First-principles data

[DFT (r2SCAN)] Hf6VAs2 (P-62m): states at Fermi level with spin-orbit coupling = 0.69 per eV per atom
[DFT (r2SCAN)] ZnGaSn2 (R3m): states at Fermi level with spin-orbit coupling = 0.30 per eV per atom